HSE06 hybrid DFT predicts that Rh$_{2}$CuPb (space group Fm-3m, No. 225) has a conventional cell volume of 243.7 Å³, a number of atoms in the cell of 16 and a volume per atom of 15.23 Å³.

DFT (PBEsol) gives AlGa$_{4}$BN$_{6}$ (space group P3m1, No. 156) a volume of the unit cell of 124.0 Å³ and a number of formula units Z of 1.

PBE+D3(BJ) predicts that SnCuO$_{2}$ (space group P4mm, No. 99) has a unit cell volume of 61.17 Å³, a number of atoms in the cell of 4 and a volume per atom of 15.29 Å³.

DFT (PBEsol) predicts that MnHfSi (space group Cmcm, No. 63) has a unit cell volume (12 atoms) of 175.1 Å³.

DFT (PBEsol) predicts that Sc4Au3Zn (space group P4/mmm) has a unit cell volume (Z = 1) of 149.1 Å³.

AM05 gives Zn$_{2}$SSe (space group P-4m2, No. 115) a unit cell volume of 83.48 Å³ and a number of formula units Z of 1.

r2SCAN meta-GGA gives 6H-perovskite Ba$_{3}$BiRu$_{2}$O$_{9}$ a unit cell volume (60 atoms) of 906.6 Å³ and a volume per atom of 15.11 Å³.

r2SCAN meta-GGA predicts that Sc6RhN4 (space group I4/mmm) has a volume of the conventional unit cell of 295.0 Å³ and a number of atoms in the cell of 22.

r2SCAN+rVV10 gives UB$_{12}$ (space group Fm-3m, No. 225) a conventional cell volume (Z = 4) of 410.5 Å³ and a volume per atom of 7.895 Å³.

DFT (PBE) predicts that WS$_{3}$ (space group Pm-3m, No. 221) has a unit cell volume (Z = 1) of 102.1 Å³.

r2SCAN+rVV10 gives Ca2PbGeCl8 (space group P2/m) a volume of the conventional unit cell of 333.8 Å³ and a number of formula units Z of 1.

WC predicts that Sr$_{2}$Mg$_{2}$SiGe (space group Pmc2$_{1}$, No. 26) has a cell volume of 302.3 Å³ and a number of atoms in the cell of 12.

r2SCAN meta-GGA predicts that PbCdF$_{4}$ (space group R-3m, No. 166) has a unit-cell volume (hexagonal axes) of 271.3 Å³, a number of formula units Z of 3 and a volume per atom of 15.07 Å³.

r2SCAN meta-GGA gives Ba$_{3}$YAl$_{8}$ (space group R3m, No. 160) a cell volume (hexagonal axes) of 868.0 Å³, a number of formula units Z of 3 and a volume per atom of 24.11 Å³.

r2SCAN meta-GGA predicts that MgAg$_{2}$GeTe$_{4}$ (space group I-42m, No. 121) has a volume of the conventional unit cell (16 atoms) of 512.1 Å³.

HSE06 hybrid DFT predicts that CaMo$_{2}$O$_{4}$ (space group I-4m2, No. 119) has a cell volume V (Z = 4) of 337.1 Å³ and a volume per atom of 12.04 Å³.

SevenNet-l3i5 (machine-learned potential) gives Nb$_{2}$CoAl$_{3}$ (space group P6$_{3}$/mmc, No. 194) a cell volume V of 177.6 Å³, a number of atoms in the cell of 12 and a volume per atom of 14.80 Å³.

r2SCAN meta-GGA gives BaAuZn$_{2}$Sn (space group I4mm, No. 107) a unit-cell volume of 241.1 Å³ and a number of formula units Z of 2.

r2SCAN meta-GGA gives Ca$_{2}$Pd$_{2}$In (space group C2/c, No. 15) a unit cell volume of 458.6 Å³, a number of atoms in the cell of 20 and a volume per atom of 22.93 Å³.

r2SCAN meta-GGA gives cubic perovskite CsMnF$_{3}$ (remark: not the ground state) a conventional cell volume (Z = 1) of 80.88 Å³.

DFT (PBEsol) predicts that Li2InGaSe2Te2 (space group C2) has a unit-cell volume (16 atoms) of 438.3 Å³ and a volume per atom of 27.39 Å³.

r2SCAN+rVV10 predicts that zincblende MgSe (space group F-43m, No. 216) has a volume of the unit cell of 208.3 Å³ and a number of formula units Z of 4.

BEEF-vdW predicts that Al2HfN2 (space group C2/m) has a unit cell volume (Z = 2) of 115.4 Å³ and a volume per atom of 11.54 Å³.

PBE+D3 gives cubic Laves phase HfZn$_{2}$ a cell volume V (Z = 8) of 381.1 Å³.

DFT (PBEsol) predicts that NiAg$_{3}$ (space group Pm-3m, No. 221) has a volume of the conventional unit cell (Z = 1) of 60.33 Å³ and a volume per atom of 15.08 Å³.

MACE-MPA-0+D3(BJ) (machine-learned potential) predicts that CaGeP$_{2}$O$_{8}$ (space group C2/c, No. 15) has a volume of the unit cell (48 atoms) of 562.2 Å³ and a volume per atom of 11.71 Å³.

DFT (PBEsol) predicts that TbW2Si2C (space group P4/mmm) has a cell volume of 92.22 Å³ and a number of formula units Z of 1.

HSE06 hybrid DFT gives Pt$_{3}$Cu$_{2}$ (space group R-3m, No. 166) a unit cell volume (hexagonal axes, 15 atoms) of 210.4 Å³ and a volume per atom of 14.02 Å³.

DFT (PBEsol) predicts that Y$_{2}$CoNi$_{3}$Si$_{2}$Ge$_{2}$ (space group I2$_{1}$2$_{1}$2$_{1}$, No. 24) has a unit cell volume (Z = 4) of 594.0 Å³.

DFT (PBEsol) gives InP (space group I4/m, No. 87) a unit-cell volume (16 atoms) of 339.3 Å³.

r2SCAN meta-GGA predicts that LiTl3Ag2Mg2Hg2S10 (space group C222) has a conventional cell volume (Z = 2) of 989.2 Å³ and a volume per atom of 24.73 Å³.

rigid-ion Morse (force field) predicts that Mg$_{2}$ZnO$_{3}$ (space group I4/mmm, No. 139) has a volume of the unit cell of 112.4 Å³, a number of formula units Z of 2 and a volume per atom of 9.370 Å³.